Calculations on Ta5W2 (R-3m) with Eliashberg theory (on r2SCAN's linear response, with PBEsol's spin-orbit correction) yield a linear specific heat coefficient γel (r2SCAN, incl. any SOC correction) of 24.30 mJ/(mol K²), an anisotropic Eliashberg Tc (r2SCAN, with any spin-orbit correction) of 2.3 K, a λep (r2SCAN, with any SOC correction) of 0.57, an isotropic Eliashberg Tc (r2SCAN, SOC-corrected where applicable) of 2.1 K, a relative spread of the superconducting gap over the Fermi surface (r2SCAN, with any SOC correction) of 43 % and a London magnetic penetration depth of the defect-free crystal (r2SCAN plus any SOC correction) of 40 nm.
With r2SCAN+rVV10, we obtain for TlMn2InTe4 (Ima2) a formation energy of -0.44 eV per atom.
Calculations on AgGa7Al3 (No. 156) with DFT-r2SCAN yield an average Ag Bader charge of -0.67 e, an average Ga Bader charge of -0.34 e and an average Al Bader charge of 1.02 e.
With DFT-r2SCAN, we obtain for Nb4CoAs (No. 124) a Fermi-level density of states of 0.54 per eV per atom.
Calculations on Co2IrPt (No. 166) with DFT-r2SCAN yield an average Co Bader charge of 0.43 e, an average Ir Bader charge of -0.42 e and an average Pt Bader charge of -0.43 e.
Calculations on interstitial H in SrSi7N10 (Pc) with r2SCAN with HSE06 band edges yield a charge-state transition level (+1/−1) referenced to the VBM of 3.10 eV and a charge-state transition level (+1/−1) under the CBM of 2.22 eV.
With r2SCAN with HSE06 band edges, we obtain for Cl_{O} in BaMoO3(SeO3) (No. 14) (Wyckoff position 4e at (0.49, 0.15, 0.33)) (remark: further charges may be stable) a ZPL position for hole capture by a center of charge -1 of 2.95 eV, a relaxation energy E_rel (hole capture, initial charge -1) of 0.82 eV, an average phonon energy ⟨ħω⟩ for hole trapping at a defect of charge -1 of 61 meV, a S (Huang–Rhys, lower bound) for h⁺ capture at q = -1 of 13.4 and an emission peak energy for radiative hole capture in charge state -1 of 2.13 eV.
With DFT-r2SCAN, we obtain for Sr2MgGa4Ge3 (P-4m2) a ρλ figure of merit along the worst transport axis of 23.6 ×10⁻¹⁶ Ω m².
With DFT-r2SCAN, we obtain for Zr2BS (No. 194) an electron-phonon resistivity at 300 K of 27.7 uOhm cm.
Calculations on CaZrTaIr2 (No. 119) with DFT-r2SCAN yield a free-carrier plasma energy without interband screening of 3.52 eV, a smallest principal Drude plasma energy ħω_p of 3.42 eV, a lowest plasmon energy of 14.04 eV, a solar absorptance of an opaque sample of 52 %, a luminous transmittance T_lum for a 10 nm thin film of 38 % and a hyperbolic spectral bandwidth Δ(ħω) of 0.00 eV.
Calculations on ScMnPd2Sb2 (No. 115) with DFT-r2SCAN yield a G of 38 GPa and a Young modulus of 101 GPa.
With r2SCAN with HSE06 band edges, we obtain for O_{As} in CdGaAsS (No. 160) a charge-state transition level (+1/−1) referenced to the VBM of 1.17 eV and a charge-state transition level (+1/−1) under the CBM of 0.22 eV.
With r2SCAN+rVV10, we obtain for V_{P}[0] in Ba2MgP2 (No. 36) (4a site (0, 0.45, 0.81), P-rich conditions) an energy of formation with atoms fixed at their unrelaxed positions of 3.92 eV.
With DFT-r2SCAN, we obtain for Mn2Pd8As (No. 123) an As NQCC (absolute value) of 16.5 MHz and a highest pure quadrupole resonance frequency of arsenic of 8.26 MHz.
Calculations on AgInSn2 (No. 123) (under +4.5% shear between [100] and [001]) with DFT-PBEsol (remark: doubtful) yield an energy difference ΔE with respect to the unstrained lattice of 0.229 meV atom⁻¹.
With r2SCAN+U, we obtain for TiVO3 (No. 161) (calculated at 600 K) a third- to second-order force ratio F3/F2 in percent at classical thermal displacements of 24, a percentage of the inverse lifetime of heat-carrying phonons due to four-phonon collisions of 7 and a tunnelling contribution as a percentage of thermal conductivity of 9.
With DFT-r2SCAN, we obtain for Sc6IrP2 (No. 189) a magnetic moment on the iridium atom of 0.09 Bohr magnetons.
With DFT-r2SCAN, we obtain for Sr4Ag2O (No. 139) a minimum Sr–O interatomic distance of 2.50 Å and a minimum Sr–Ag interatomic distance of 3.22 Å.
With r2SCAN+rVV10, we obtain for P2N7H12Br (No. 2) a Pugh ratio (K/G) of 2.08, a longitudinal elastic wave velocity (vl) of 3.74 km/s, a shear wave velocity of 2.02 km/s, an average acoustic velocity of 2.26 km/s, a characteristic Debye temperature Θ of 315 K and a κ_min of 0.95 W/(m K).
With DFT-r2SCAN, we obtain for NaLi2PuCl6 (No. 146) a net magnetization of 0.25 T.
Calculations on Ti2MoIn (P4/mmm) with DFT-r2SCAN yield a magnetic moment of 0.00 Bohr magnetons per atom.
With DFT-r2SCAN, we obtain for La8YIn2 (Immm) a mean La Bader volume of 34.0 Å3, a mean Y Bader volume of 33.8 Å3 and a mean In Bader volume of 40.7 Å3.
With DFT-r2SCAN, we obtain for Sc2PdAl (No. 123) a ρλ figure of merit along the worst transport axis of 21.2 ×10⁻¹⁶ Ω m².
With r2SCAN+rVV10 with HSE06 band edges, we obtain for cubic Ca(100) on a cubic MgO(100) substrate, fit 2 (remark: this method failed a lab check: a barrier's change between two metals on one substrate) a barrier height ΦBn of 1.98 eV and a barrier height ΦBp of 4.71 eV.
With r2SCAN+rVV10, we obtain for amorphous 90.1TiO2·9.9Al2O3 (remark: a learned potential made the glass) a volumetric mass density of 3.81 g/cm^3.
Calculations on LiYS2 (No. 141) with DFT-r2SCAN yield a unit-cell parameter a of 5.430 Å, a unit-cell parameter c of 11.19 Å, a crystal density of 3.222 g/cm^3 and a ⟨dNN⟩ of 2.716 Å.
Calculations on LiAgNp2O2Te2 (P-4m2) with DFT-r2SCAN yield a minimum Np–O interatomic distance of 2.38 Å, a minimum Ag–Te interatomic distance of 2.82 Å and a minimum Li–Te interatomic distance of 2.82 Å.
Calculations on the (100) surface of HoSb (Fm-3m) with r2SCAN+rVV10 yield a surface energy per unit area of 0.78 J m-2.
With DFT-r2SCAN, we obtain for CaYPtCu (No. 38) a minimum Pt–Cu interatomic distance of 2.62 Å, a minimum Y–Pt interatomic distance of 2.96 Å and a minimum Ca–Cu interatomic distance of 3.00 Å.
Calculations on LiDy2VO6 (No. 6) with DFT-HSE06 (remark: 4f levels left out) yield a theoretical Eg (direct) of 2.45 eV and a theoretical band gap in the presence of spin-orbit coupling of 2.41 eV.
Calculations on Ca4PdZn (No. 123) with DFT-r2SCAN yield a mean Ca Bader volume of 19.3 Å3, a mean Pd Bader volume of 42.8 Å3 and a mean Zn Bader volume of 55.2 Å3.
Calculations on SiAs (No. 36) with r2SCAN+rVV10 yield a mh* along c of 1.1 m0, a hole mass along the a-axis of 1.3 m0 and a b-axis hole effective mass of 2.5 m0.